Calculated properties

Formula	Space group	Functional	Result
triclinic ZnInGaSeS<sub>3</sub>	P1	r²SCAN	electron polaron coupling constant α 0.625; E<sub>b</sub> (electron polaron) 21 meV; electron polaron mass 0.24 m_0; hole Fröhlich parameter α<sub>h</sub> 1.38; polaron binding energy E<sub>p</sub> (holes) 46 meV; average LO phonon energy 33 meV
orthorhombic Ba<sub>3</sub>GaS<sub>4</sub>Cl	Pnma	r²SCAN+rVV10 and r²SCAN	electron polaron coupling constant α 2.61; E<sub>b</sub> (electron polaron) 74 meV; electron polaron mass 1.1 m_0; hole Fröhlich parameter α<sub>h</sub> 3.68; polaron binding energy E<sub>p</sub> (holes) 106 meV; average LO phonon energy 27 meV
orthorhombic CuRhGeS<sub>4</sub>	Imma	r²SCAN	electron polaron coupling constant α 0.239; E<sub>b</sub> (electron polaron) 6.4 meV; electron polaron mass 0.41 m_0; hole Fröhlich parameter α<sub>h</sub> 0.356; polaron binding energy E<sub>p</sub> (holes) 9.5 meV; m* (hole polaron) 0.75 m_0
hexagonal tungsten molybdenum selenide W<sub>7</sub>MoSe<sub>16</sub>	P-6m2	r²SCAN+rVV10 and r²SCAN	electron polaron coupling constant α 0.018; E<sub>b</sub> (electron polaron) 0.60 meV; electron polaron mass 0.69 m_0; hole Fröhlich parameter α<sub>h</sub> 0.020; polaron binding energy E<sub>p</sub> (holes) 0.67 meV; m* (hole polaron) 0.85 m_0
GaSbO4	Cmmm	r²SCAN	electron polaron coupling constant α 1.11; E<sub>b</sub> (electron polaron) 83 meV; electron polaron mass 0.30 m_0; hole Fröhlich parameter α<sub>h</sub> 2.66; polaron binding energy E<sub>p</sub> (holes) 206 meV; m* (hole polaron) 2.5 m_0
hexagonal zinc sulfide ZnS	P6<sub>3</sub>mc	r²SCAN	electron polaron coupling constant α 0.525; E<sub>b</sub> (electron polaron) 22 meV; electron polaron mass 0.21 m_0
rhombohedral Cs<sub>2</sub>Zr(IO<sub>3</sub>)<sub>6</sub>	R-3	r²SCAN	electron polaron coupling constant α 7.43; hole Fröhlich parameter α<sub>h</sub> 7.00; average LO phonon energy 38 meV
orthorhombic strontium aluminum sulfide SrAl<sub>2</sub>S<sub>4</sub>	Cccm	r²SCAN	electron polaron coupling constant α 2.21; E<sub>b</sub> (electron polaron) 79 meV; average LO phonon energy 35 meV
triclinic silver zinc indium sulfide AgZn<sub>3</sub>InS<sub>5</sub>	P1	r²SCAN	electron polaron coupling constant α 0.497; E<sub>b</sub> (electron polaron) 19 meV; electron polaron mass 0.21 m_0; polaron binding energy E<sub>p</sub> (holes) 47 meV; average LO phonon energy 38 meV
monoclinic potassium hafnium fluoride K<sub>2</sub>HfF<sub>6</sub>	C2/c	r²SCAN	electron polaron coupling constant α 12.0; average LO phonon energy 42 meV
InGaN2	Pmc21	r²SCAN	electron polaron coupling constant α 0.271; E<sub>b</sub> (electron polaron) 21 meV; electron polaron mass 0.11 m_0; hole Fröhlich parameter α<sub>h</sub> 0.842; polaron binding energy E<sub>p</sub> (holes) 67 meV; average LO phonon energy 79 meV
tetragonal scandium zirconium tantalum oxide ScZrTaO<sub>6</sub>	P4<sub>2</sub>nm	r²SCAN	electron polaron coupling constant α 3.17; E<sub>b</sub> (electron polaron) 282 meV; electron polaron mass 3.7 m_0; hole Fröhlich parameter α<sub>h</sub> 3.28; polaron binding energy E<sub>p</sub> (holes) 293 meV; m* (hole polaron) 4.1 m_0